First-principles data

compound; symmetry; system; functional; adsorption energy of whole H2 in r2SCAN [eV]
HfCuSiAs; #129; (112) surface; r2SCAN meta-GGA; -0.32